Calculated properties

crystal & space group & theory & remark & K/μ & longitudinal speed of sound [km/s] & shear-wave speed cs [km/s] & average sound velocity [km/s] & Debye temperature [K] & glass limit of κ_lat [W m-1 K-1] \\
\hline
Ca7LaN3 & P3m1, #156 & r2SCAN+rVV10 & metallic, and in good metals electrons carry most of the heat & 3.07 & 4.47 & 2.13 & 2.40 & 239 & 0.55 \\
BaMgSn & P4/nmm, #129 & DFT-r2SCAN & metallic, and in good metals electrons carry most of the heat & 1.47 & 3.67 & 2.19 & 2.42 & 224 & 0.43 \\
pyrochlore Er2V2O7 & - & r2SCAN+U & - & 2.12 & 6.93 & 3.73 & 4.16 & 554 & 1.6 \\
Y3RhZn8 & R3m, #160 & DFT-r2SCAN & metallic, and in good metals electrons carry most of the heat & 2.03 & 4.34 & 2.37 & 2.64 & 304 & 0.75 \\
Nb2Mn3Ge & P63/mmc, #194 & DFT-r2SCAN & metallic, and in good metals electrons carry most of the heat & 1.26 & 5.75 & 3.57 & 3.93 & 478 & 1.2 \\
BaY2S4 & Pnma, #62 & r2SCAN+rVV10 & - & 1.86 & 5.23 & 2.93 & 3.26 & 330 & 0.71 \\
CaZr2N3 & Immm, #71 & DFT-r2SCAN & metallic, and in good metals electrons carry most of the heat & 2.87 & 6.55 & 3.19 & 3.59 & 439 & 1.2 \\
Sc2Te3 & C2/c, #15 & r2SCAN+rVV10 & - & 1.47 & 3.99 & 2.38 & 2.64 & 254 & 0.51 \\
MnFe3Si4 & R3, #146 & DFT-r2SCAN & metallic, and in good metals electrons carry most of the heat & 1.82 & 7.63 & 4.29 & 4.78 & 637 & 1.8 \\
Cu2Ta4O11 & C2/c, #15 & DFT-r2SCAN & - & 4.40 & 5.58 & 2.33 & 2.64 & 340 & 1.1 \\
LaRh2Cu3 & P6/mmm & DFT-r2SCAN & metallic, and in good metals electrons carry most of the heat & 3.63 & 4.46 & 2.00 & 2.26 & 267 & 0.74 \\
Zr3Pd4As4 & Pm, #6 & DFT-r2SCAN & metallic, and in good metals electrons carry most of the heat & 2.38 & 5.03 & 2.61 & 2.92 & 330 & 0.82 \\